{"compound": "orthorhombic CrCuHfSe4", "space_group": "No. 74", "method": "r²SCAN", "Vzz at the Cu nucleus [×10²¹ V/m²]": -1.91, "EFG asymmetry (Cu)": 0.85, "Cu NQCC (absolute value) [MHz]": 10.2, "maximum copper nuclear quadrupole resonance (NQR) frequency [MHz]": 5.66, "Vzz at the Cr nucleus [×10²¹ V/m²]": -1.04, "EFG asymmetry (Cr)": 0.76}
{"compound": "FeAsSe", "space_group": "P21/c", "method": "r²SCAN", "net spin moment [Bohr magnetons per atom]": 0.0}
{"compound": "monoclinic DyFeGe2O7", "space_group": "No. 12", "method": "r2SCAN+U", "remark": "4f levels left out", "formation energy relative to the convex hull [meV per atom]": 25, "mass density [g/cm^3]": 5.81, "net moment of the non-4f electrons [μB per formula unit]": 0.00}
{"compound": "Ba2Al3O6F", "space_group": "P-1", "method": "r²SCAN", "band gap Eg neglecting spin-orbit coupling (r2SCAN) [eV]": 5.01}